DFT results

Compound & Space group & System & Functional & Remark & Result \\
\hline
orthorhombic NaFeSe2O6 & Pnma & - & r²SCAN+U & - & mean net atomic charge of Na from Bader analysis 0.91 e; mean net atomic charge of Fe from Bader analysis 2.01 e; mean net atomic charge of Se from Bader analysis 2.08 e; mean net atomic charge of O from Bader analysis -1.18 e \\
tetragonal Pt8Ir & I4/mmm & - & r2SCAN & - & bulk modulus B 264 GPa \\
orthorhombic AlAu6Ti5 & Immm & - & r2SCAN & - & unscreened plasma frequency 2.91 eV; √⟨v_F²⟩ 3.16 ×10⁵ m/s; λ × ρ0 20.8 ×10⁻¹⁶ Ω m²; ωp,min 2.43 eV; plasma frequency along the direction where it is highest 3.30 eV; product of bulk resistivity and mean free path (ρ0λ) along the optimal axis 17.2 ×10⁻¹⁶ Ω m² \\
CsRbGeSeS2 & C2/m & - & r²SCAN+rVV10 & - & 4p-projected electron count per Ge site in the occupied bands 2.2; 4p-projected electron count per Se site in the occupied bands 4.9; mean energy of the filled selenium 4p states measured from the valence band edge -0.99 eV; 3p-projected electron count per S site in the occupied bands 4.8; mean energy of the filled sulfur 3p states measured from the valence band edge -1.78 eV \\
monoclinic C10H19Cl2N5O2 & P2_1 & - & r²SCAN+rVV10 & - & me* (DOS) 10 m_e; electron effective density of states (Nc) at 300 K 7.9e+20 cm^-3; energy separation to the next conduction band 0.05 eV; effective mass of a hole (m*h) 18 m_e; hole density-of-states effective mass 13 m_e; effective density of states at the valence band edge at 300 K 1.1e+21 cm^-3 \\
CsTbSiS4 & P212121 & - & r²SCAN+rVV10 and r²SCAN & - & strongest IR peak position 501 1/cm; IR intensity of the most intense mode 402 km/mol; sum of IR intensities 2156 km/mol; highest polar LO phonon frequency 588 1/cm \\
tetragonal AuCuPdTi & I-4m2 & - & r2SCAN & - & unscreened plasma energy of the conduction electrons 4.04 eV; minimum unscreened plasma energy over polarizations 2.63 eV; ħω of the lowest plasmon 11.16 eV; solar absorptance αs (opaque) 45 %; luminous transmittance of a 10 nm thick film 18 %; width of the hyperbolic region 0.00 eV \\
SrAl2Te4 & P4/nbm & at 600 K & r²SCAN+rVV10 & - & median group velocity vg of the heat carriers in the most thermally resistive direction 1.3 km/s; τ_median of heat carriers along the axis of smallest κ 7.3 ps \\
tetragonal Ni2ZnO4 & I4_1/a & 600 K & r²SCAN+U & - & 3rd-order/2nd-order force ratio in percent for thermal displacements with classical statistics 23; % of heat-carrying phonon scattering from 4ph processes 6; percentage of lattice thermal conductivity from wave-like tunnelling 6 \\
orthorhombic Zn2Hg2MgSe5 & Imm2 & - & HSE06 & - & crystallographic density Dx 6.023 g cm⁻³; average nearest-neighbor distance ⟨dNN⟩ 2.557 Å; a-axis lattice constant 4.186 Å; cell length b 4.191 Å; c-axis lattice parameter 29.89 Å; ⟨d⟩ from the Se site to its 4 NNs 2.575 Å \\
rhombohedral Zn2Au2Pd & R-3m & - & HSE06 & - & min. optical phonon freq. at Γ (imag. as negative) 91.39 1/cm \\
orthorhombic Au3Pd2La3 & Cmcm & - & r2SCAN & - & C_abs/V of a small sphere in water (400–700 nm) 20 μm²/μm³; C_abs/V of a small sphere in water (700–1350 nm) 6.4 μm²/μm³ \\
amorphous Ca54Zr7Si15B24 (at.%) & - & - & r2SCAN & a learned potential made the glass & harmonic cV at 100 K 0.388 kJ/(kg K); harmonic cV at 150 K 0.496 kJ/(kg K); harmonic cV at 200 K 0.558 kJ/(kg K); harmonic cV at 250 K 0.596 kJ/(kg K); harmonic cV at 300 K 0.622 kJ/(kg K); harmonic cV at 400 K 0.654 kJ/(kg K) \\
RaAg2SiS4 & I-42m & elements: metals & HSE06 & another defect is cheaper & energy cost of the most favourable interchange of two atoms of different species 2.69 eV \\
BaZn2Ge2 & P4/nmm & - & r2SCAN & - & unscreened plasma energy of the conduction electrons 4.85 eV; minimum unscreened plasma energy over polarizations 2.05 eV; ħω of the lowest plasmon 12.33 eV; solar absorptance αs (opaque) 45 %; luminous transmittance of a 10 nm thick film 21 %; width of the hyperbolic region 0.37 eV \\
hexagonal Al3AuCa3Ge2 & P-62m & - & PET-OMat-S (machine-learned potential) & - & min. optical phonon freq. at Γ (imag. as negative) 89.73 1/cm \\